Calculations on Mg₂SiO₄ (Fddd, #70) with PBEsol yield a unit cell volume of 584.7 Å³ and a number of formula units Z of 8.